First-principles data

Compound	Space group	System	Theory	Result	experiment
CaCu₂Zn₄	I4/mmm, No. 139	-	r²SCAN	energy above hull 48 meV/atom; cohesive energy 2.44 eV/atom; states at Fermi level 0.31 per eV per atom; unenhanced Sommerfeld coefficient 5.11 mJ/(mol K²); density 6.69 g/cm³	-
chalcopyrite ZnSiP2	I-42d	-	r²SCAN	isochoric heat capacity (50 K) 14.8 J/(mol K); isochoric heat capacity (100 K) 37.6 J/(mol K); isochoric heat capacity (200 K) 69.2 J/(mol K); isochoric heat capacity (298 K) 83.2 J/(mol K); isochoric heat capacity (600 K) 95.2 J/(mol K); isochoric heat capacity (1000 K) 98.0 J/(mol K)	-
La4PtAsTe2	P2/m	-	r2SCAN+rVV10	energy above hull 54 meV/atom; cohesive energy 5.56 eV/atom; states at Fermi level 0.75 per eV per atom; unenhanced Sommerfeld coefficient 14.08 mJ/(mol K²); density 7.17 g/cm³; formation energy with spin-orbit coupling -1.664 eV/atom	-
hP16-WB3	P63/mmc	-	r²SCAN	energy above hull 11 meV/atom; cohesive energy 6.94 eV/atom; states at Fermi level 0.06 per eV per atom; unenhanced Sommerfeld coefficient 0.60 mJ/(mol K²); density 9.81 g/cm³; formation energy with spin-orbit coupling -0.286 eV/atom	-
Ba₂Rh₅As₄	Fmmm, No. 69	-	r²SCAN	energy above hull 99 meV/atom; cohesive energy 4.64 eV/atom; states at Fermi level 0.51 per eV per atom; unenhanced Sommerfeld coefficient 13.1 mJ/(mol K²); density 8.17 g/cm³	-
EuGe2-type calcium disilicide (CaSi2)	-	-	PBEsol	lowest optical phonon at the zone centre (negative if imaginary) 186.2 cm⁻¹; mean linear thermal expansion coefficient at 300 K 11.80 10⁻⁶/K; mean Grüneisen parameter at 300 K 1.151; heat capacity at constant pressure at 300 K 67.56 J/(mol K); entropy at 298.15 K 80.64 J/(mol K)	-
ZrNbVN₃	Cm, No. 8	-	PBEsol+DMFT	electronic heat capacity coefficient γ 9.636 mJ/(mol K²)	-
MnVO₄	C2/m, No. 12	-	a learned potential, harmonic, at constant volume, on a structure that the potential relaxed and DFT didn't	harmonic heat capacity at 298 K by a learned potential 108.0 J/(mol K)	-
B1 magnesium telluride (MgTe)	-	element: Te	PBEsol, harmonic	ratio of the lowest phonon gap's upper edge to its lower (1 if there is no gap) by PBEsol 1.3; zero-point energy by PBEsol 24.2 meV per atom; vibrational entropy at 298 K by PBEsol 80.4 J/(mol K); mean frequency of Te's vibrations by PBEsol 85 cm⁻¹; mean force constant of Te by PBEsol 65 N/m; root-mean-square displacement of Te along one axis at 0 K by PBEsol 0.0423 Å	MgTe (hexagonal, P63mc): standard entropy 74.5 J/(mol K) (298 K)
NaSrYH6	P3	-	r2SCAN, harmonic	ratio of the lowest phonon gap's upper edge to its lower (1 if there is no gap) by r2SCAN 2.44; zero-point energy by r2SCAN 119.8 meV per atom; vibrational entropy at 298 K by r2SCAN 124.2 J/(mol K)	-
G-phase Ta₆Ni₁₆Ge₇	-	-	PET-OMat, by thermodynamic integration	melting point by a universal potential 1188 K; heat of fusion by a universal potential 464 kJ/mol; change of volume on melting by a universal potential 4.9 %	-
YAl₃N₄	Cm, No. 8	-	r²SCAN	isochoric heat capacity (50 K) 10.4 J/(mol K); isochoric heat capacity (100 K) 37.6 J/(mol K); isochoric heat capacity (200 K) 95.2 J/(mol K); isochoric heat capacity (298 K) 134.4 J/(mol K); isochoric heat capacity (600 K) 178.4 J/(mol K); isochoric heat capacity (1000 K) 191.2 J/(mol K)	-